melt-quenched amorphous In₀.₅₅Sn₀.₄₅O₁.₇₂₅ by DFT-r2SCAN (remark: a learned potential made the glass) => static dielectric constant ε0 15.134
melt-quenched amorphous Zr₀.₇₄Hf₀.₂Si₀.₀₆O₂ by DFT-r2SCAN (remark: a learned potential made the glass) => static dielectric constant ε0 21.119
melt-quenched amorphous In₀.₇₃Hf₀.₂₇O₁.₆₃₅ by DFT-r2SCAN (remark: a learned potential made the glass) => static dielectric constant ε0 18.443
melt-quenched amorphous Zn₀.₇₃Mg₀.₂₇O by DFT-r2SCAN (remark: a learned potential made the glass) => static dielectric constant ε0 10.893